Calculated properties

| Formula | Symmetry | Functional | Direction-averaged ρλ [10⁻¹⁶ Ω m²] | Basal-plane resistivity scaling figure of merit (ρ_0λ) [10⁻¹⁶ Ω m²] | ρλ along the c-axis [10⁻¹⁶ Ω m²] | Poisson's ratio (Voigt–Reuss–Hill average) | Polycrystalline longitudinal sound velocity [km/s] | Aggregate shear-wave velocity V_S [km/s] |
|---|---|---|---|---|---|---|---|---|
| HfZrInGa | P4mm, tetragonal | GGA-PBEsol | 12.04 | 9.080 | 34.66 | 0.286 | 4.388 | 2.400 |